Task: estimate the rigid-ion Morse (force field) result for SiGeO4 (space group P1, triclinic) (6 GPa).
Answer: lowest zone-center optical phonon frequency (negative if imaginary) 101.5 1/cm